formula; symmetry; theory; remark; result; measured
Ga2Cr4O9; P-3c1, trigonal; r2SCAN+U; -; "E_hull 17 meV atom⁻¹; ρ_calc 5.60 g/cc"; -
KCuHF6; P1, triclinic; DFT (r2SCAN); -; "E_hull 41 meV atom⁻¹; cohesive energy 3.19 eV atom⁻¹; ρ_calc 3.15 g/cc"; -
C18H16N2S4; P2_1/c, monoclinic; r2SCAN+rVV10; -; "E_hull 171 meV atom⁻¹; cohesive energy 4.95 eV atom⁻¹; ρ_calc 1.58 g/cc"; -
BaAg2MgF6; P21/c; DFT (r2SCAN); -; "E_hull 77 meV atom⁻¹; cohesive energy 4.27 eV atom⁻¹; ρ_calc 5.37 g/cc"; -
AmV2O5; Pmmn, orthorhombic; r2SCAN+U; -; "E_hull 52 meV atom⁻¹; ρ_calc 6.78 g/cc; energy of formation including the spin-orbit interaction -2.770 eV atom⁻¹"; -
CsCd2MnBr8; P-1, triclinic; r2SCAN+U+rVV10; -; "E_hull 93 meV atom⁻¹; ρ_calc 4.58 g/cc"; -
CsCoF6; C2/m, monoclinic; r2SCAN+U; -; "E_hull 0.0 meV atom⁻¹; ρ_calc 3.68 g/cc"; -
Fr6I5Cl; C2/m, monoclinic; r2SCAN+rVV10; -; "E_hull 64 meV atom⁻¹; ρ_calc 4.89 g/cc; energy of formation including the spin-orbit interaction -1.759 eV atom⁻¹"; -
Na2CuAuF8; P-1, triclinic; DFT (r2SCAN); -; "E_hull 35 meV atom⁻¹; cohesive energy 3.37 eV atom⁻¹; ρ_calc 4.60 g/cc; energy of formation including the spin-orbit interaction -2.009 eV atom⁻¹"; -
Rb3BaMn2F9; P-3m1; r2SCAN+U; -; "E_hull 61 meV atom⁻¹; ρ_calc 4.09 g/cc"; -
beta-aluminum titanate; Cmcm, orthorhombic; DFT (r2SCAN); -; "E_hull 23 meV atom⁻¹; cohesive energy 6.55 eV atom⁻¹; ρ_calc 3.72 g/cc"; density 3.77 g/cm³ (tialite)
barium aluminate; P2_12_12_1, orthorhombic; DFT (r2SCAN); -; "E_hull 0.0 meV atom⁻¹; cohesive energy 6.27 eV atom⁻¹; ρ_calc 4.07 g/cc"; BaAl2O4 (P63): density 3.99 g/cm³
Sr2CoMoO6; P-1, triclinic; r2SCAN+U; -; "E_hull 0.0 meV atom⁻¹; ρ_calc 5.71 g/cc"; -
Sr2CoSbO6; I4/mmm; r2SCAN+U; -; "E_hull 12 meV atom⁻¹; ρ_calc 6.05 g/cc; energy of formation including the spin-orbit interaction -2.277 eV atom⁻¹"; -
Sm2PuN4; Pbam, orthorhombic; DFT (r2SCAN); 4f levels left out; "E_hull 0.0 meV atom⁻¹; ρ_calc 9.69 g/cc; total moment (4f moments not included) 0.00 μB per formula unit"; -
NaBaBS3; C2/m, monoclinic; DFT (r2SCAN); -; "E_hull 0.0 meV atom⁻¹; cohesive energy 4.51 eV atom⁻¹; ρ_calc 3.20 g/cc"; -